Computed values

formula  space group  method  net spin magnetic moment including spin–orbit interaction [μB per formula unit]
La6Au2NS  #14  r2SCAN+rVV10  0.70
Nb6RhSb  #200  r2SCAN meta-GGA  0.07
Ni8Sb  #139  r2SCAN meta-GGA  3.57
Sr5Au2Bi  #140  r2SCAN meta-GGA  0.37
Ra2Cu3O4Br2  I4/mmm  r2SCAN meta-GGA  0.89
La3IrGe3  #12  r2SCAN meta-GGA  0.91
Sr2Rh4SnSb3  #115  r2SCAN meta-GGA  0.62
Sr8SbP4  C2/m  r2SCAN+rVV10  0.95
Rb6NbI12  #148  r2SCAN+rVV10  0.70